DFT results

When Cu3NiO6 (Cmmm, orthorhombic) is calculated with PBEsol (remark: doubtful), the cell volume V is 194.4 Å³ and the number of atoms in the cell is 20.
We ran r²SCAN+rVV10 on GaSO4F (Cm, monoclinic) and found that its cell volume V (28 atoms) is 338.2 Å³ and its volume per atom is 12.08 Å³.
When YSi2TaO8 (I-4m2, tetragonal) is calculated with LDA, the cell volume V is 258.8 Å³ and the number of atoms in the cell is 24.
We ran r²SCAN+rVV10 on PuTh2Rb3Se6 (C2/m, monoclinic) and found that its cell volume V is 763.0 Å³, its number of formula units Z is 2 and its volume per atom is 31.79 Å³.
When InCd3HgLiTe2Se4 (P-421m, tetragonal) is calculated with r2SCAN, the cell volume V is 724.1 Å³ and the number of atoms in the cell is 24.
We ran r²SCAN+rVV10 on α-Hg3S2Cl2 (I213) and found that its cell volume V is 715.7 Å³, its number of atoms in the cell is 28 and its volume per atom is 25.56 Å³.
We ran r²SCAN+D3(BJ) on GeSSe (P21/c) and found that its cell volume V is 312.6 Å³ and its number of formula units Z is 4.
We ran r²SCAN+D3(BJ) on lutetium sesquisulfide (Lu2S3) (R-3m, rhombohedral) and found that its cell volume V (hexagonal axes, Z = 3) is 375.3 Å³.
We ran r2SCAN on Al2FeCr3 (P4mm, tetragonal) and found that its cell volume V (Z = 1) is 78.72 Å³.
We ran PET-OMat-S (machine-learned potential) on Pd9Mn2Zr (P4/mmm, tetragonal) and found that its cell volume V is 186.1 Å³ and its number of formula units Z is 1.
When Ru2NbScSi2 (Pmn21, orthorhombic) is calculated with r2SCAN, the cell volume V (Z = 2) is 183.5 Å³.
We ran r²SCAN+D3(BJ) on NbAlSe2Te2 (P-6m2, hexagonal) and found that its cell volume V is 143.9 Å³ and its number of atoms in the cell is 6.
We ran r²SCANh on Mg15CdSe8S8 (Fmm2) and found that its cell volume V (128 atoms) is 3140 Å³.
When SnPb4Se5 (I4/mmm, tetragonal) is calculated with GFN1-xTB (tight binding), the cell volume V is 504.4 Å³ and the number of atoms in the cell is 20.
We ran r2SCAN on BiCa2SrN3 (P4mm, tetragonal) and found that its cell volume V (7 atoms) is 148.9 Å³.
We ran PET-OMat-S+D3(BJ) (machine-learned potential) on InAlAgLiS4 (I-4, tetragonal) and found that its cell volume V is 342.9 Å³ and its number of atoms in the cell is 16.
When BeCd4S5 (I-4) is calculated with PBEsol, the cell volume V (20 atoms) is 442.9 Å³.
When SnBi6O12 (R-3, rhombohedral) is calculated with r2SCAN, the cell volume V (hexagonal axes, 57 atoms) is 860.7 Å³.
When Cu3AgCd2Si2Te8 (C2) is calculated with PBEsol, the cell volume V (32 atoms) is 899.4 Å³ and the volume per atom is 28.10 Å³.
When PtMnI6 (P312, trigonal) is calculated with r²SCAN+U, the cell volume V (Z = 1) is 316.2 Å³.
We ran PBEsol on V3TiO8 (Immm, orthorhombic) and found that its cell volume V is 235.9 Å³ and its number of atoms in the cell is 24.
We ran PET-MAD-S 1.6 (machine-learned potential) on In4Pb (P-3m1) and found that its cell volume V (Z = 1) is 136.6 Å³.
When Co3Sr2O5 (Cmmm, orthorhombic) is calculated with r2SCAN, the cell volume V (Z = 2) is 263.9 Å³.
We ran r²SCAN+rVV10 on ThCu2NaCl8 (P-1, triclinic) and found that its cell volume V is 306.7 Å³, its number of formula units Z is 1 and its volume per atom is 25.56 Å³.
When InGa2YN4 (Pmm2, orthorhombic) is calculated with PET-OMat-S+D3(BJ) (machine-learned potential), the cell volume V is 92.97 Å³, the number of atoms in the cell is 8 and the volume per atom is 11.62 Å³.
When infinite-layer FeBaO2 is calculated with r²SCAN+U, the cell volume V is 63.28 Å³, the number of formula units Z is 1 and the volume per atom is 15.82 Å³.
When BaAu2GaAl (I-4m2) is calculated with PBEsol, the cell volume V (10 atoms) is 223.7 Å³.
When lead metatantalate (PbTa2O6) (P-31m, trigonal) is calculated with HSE06, the cell volume V is 131.8 Å³ and the number of formula units Z is 1.
When caustic soda (NaOH) (P4122, tetragonal) is calculated with PBE, the cell volume V is 152.4 Å³, the number of atoms in the cell is 12 and the volume per atom is 12.70 Å³.
We ran r²SCAN+rVV10 on Zr6CSb (R-3, rhombohedral) and found that its cell volume V (hexagonal axes) is 500.6 Å³, its number of atoms in the cell is 24 and its volume per atom is 20.86 Å³.
We ran PBEsol on MnPtO4 (I41md) and found that its cell volume V (24 atoms) is 238.1 Å³.
We ran r2SCAN on Pt5MnGe (P4/mmm, tetragonal) and found that its cell volume V is 110.0 Å³ and its number of formula units Z is 1.